La0.49Hf0.32Al0.19O1.66 glass was studied in r2SCAN+rVV10 (remark: a learned potential made the glass), where its dens. equals 6.697 g/cm³, its Young's modulus equals 98.669 GPa, its avg. CN of cations equals 6.115, its average nearest-neighbor bond length equals 2.276 angstrom and its formation energy equals -3.653 eV/atom.

niobium iron antimonide half-Heusler was studied in r²SCAN, where its crystallographic density Dx equals 8.64 g/cm³, its ΔE vs. competing phases equals -19 meV/atom and its cohesive energy per atom equals 4.80 eV/atom.

tetragonal Ba3Si4Se [I4/mcm] was studied in r²SCAN, where its crystallographic density Dx equals 4.08 g/cm³, its ΔE vs. competing phases equals -13 meV/atom and its cohesive energy per atom equals 4.37 eV/atom.

Within r²SCAN, Li7O2 [P21/m] is found to have a crystallographic density Dx of 1.10 g/cm³, a ΔE vs. competing phases of 75 meV/atom, a cohesive energy per atom of 3.10 eV/atom and an electronic DOS g(EF) of 0.16 per eV per atom.

Experimentally, CuAlSe2 (chalcopyrite, I-42d) has a density of 4.7 g/cm³. Within r²SCAN, tetragonal CuAlSe2 (copper aluminum diselenide) [P42/m] is found to have a crystallographic density Dx of 3.919 g/cm³, a mean nearest-neighbor separation of 2.308 angstrom, an a-axis length of 5.855 angstrom, a unit-cell edge length c of 6.142 angstrom and a Cu-site bond length averaged over the 2 nearest neighbours of 2.270 angstrom.

Within r²SCAN, tetragonal LiScBa2O4 [P4/mmm] is found to have a crystallographic density Dx of 4.770 g/cm³, a mean nearest-neighbor separation of 2.121 angstrom, an a-axis length of 4.122 angstrom, a unit-cell edge length c of 8.001 angstrom and a Li-site bond length averaged over the 2 nearest neighbours of 1.763 angstrom.

Within r2SCAN+rVV10, In0.76Zn0.24O1.38 glass (remark: a learned potential made the glass) is found to have a dens. of 6.646 g/cm³, a Young's modulus of 109.149 GPa, an avg. CN of cations of 5.254, an average nearest-neighbor bond length of 2.128 angstrom and a formation energy of -1.731 eV/atom.

Re6IrB3 [P63mc] was studied in r²SCAN, where its crystallographic density Dx equals 18.73 g/cm³, its ΔE vs. competing phases equals 96 meV/atom, its cohesive energy per atom equals 7.31 eV/atom and its electronic DOS g(EF) equals 0.41 per eV per atom.

SiZrMgOxNy glass (Si:Zr:Mg = 57:22:21, O:N = 95:5) was studied in r2SCAN+rVV10 (remark: a learned potential made the glass), where its dens. equals 3.295 g/cm³, its Young's modulus equals 96.028 GPa, its avg. CN of cations equals 4.612, its average nearest-neighbor bond length equals 1.861 angstrom and its formation energy equals -3.008 eV/atom.

Within r²SCAN, Ti3Ag5Au2C2 [P-3m1] is found to have a crystallographic density Dx of 9.99 g/cm³, a ΔE vs. competing phases of 10 meV/atom, a cohesive energy per atom of 4.64 eV/atom and an electronic DOS g(EF) of 0.30 per eV per atom.

Within r²SCAN, cubic Sc3Se4 [Pm-3m] is found to have a crystallographic density Dx of 4.75 g/cm³, a ΔE vs. competing phases of 126 meV/atom, a cohesive energy per atom of 5.01 eV/atom and an electronic DOS g(EF) of 0.25 per eV per atom.

orthorhombic IrRuLaAsP [Imm2] was studied in r²SCAN, where its crystallographic density Dx equals 9.540 g/cm³ and its mean nearest-neighbor separation equals 2.534 angstrom.

Within r²SCAN, hexagonal GaMg7 [P-6m2] is found to have a crystallographic density Dx of 2.33 g/cm³, a ΔE vs. competing phases of 37 meV/atom, a cohesive energy per atom of 1.88 eV/atom and an electronic DOS g(EF) of 0.35 per eV per atom.

Within r2SCAN+rVV10, amorphous Zr55Hf19Si16Ti10 oxide (remark: a learned potential made the glass) is found to have a dens. of 5.631 g/cm³, a Young's modulus of 128.436 GPa, an avg. CN of cations of 6.065, an average nearest-neighbor bond length of 2.058 angstrom and a formation energy of -3.512 eV/atom.

Within r2SCAN+rVV10, V2Te [P4/nmm] is found to have a crystallographic density Dx of 6.93 g/cm³.

rhombohedral Cr2InKO8 [R-3] was studied in r²SCAN, where its crystallographic density Dx equals 3.73 g/cm³, its ΔE vs. competing phases equals -42 meV/atom and its cohesive energy per atom equals 4.67 eV/atom.